Computed values

compound & space group & theory & result \\
\hline
Pd$_{2}$Cu$_{13}$ & P$\bar{1}$ & DFT (PBEsol) & cell volume (15 atoms) 177.0 Å³ \\
PrC12Br2 & Cmme & r²SCAN+rVV10 & cell volume V 853.8 Å³; number of atoms in the cell 60 \\